First-principles data

According to r²SCAN+rVV10, OsO2F3 [Pc] has an incompressibility of 23 GPa.